First-principles data

Calculations on electrons in ScInSe2 [R-3m] with HSE06 + SOC yield a thermopower at 300 K for a doping level of 1e+18 cm⁻³ of -521 μV K⁻¹ and a thermopower at 300 K for a doping level of 1e+21 cm⁻³ of -64 μV K⁻¹.